First-principles data

## Cu2SnZr [#194]
DFT (PBEsol) results
ΔE_f: -0.33 eV per atom

## Ag3Cu2Zr3 [#189]
DFT (r2SCAN) results
ΔE_f: -0.05 eV per atom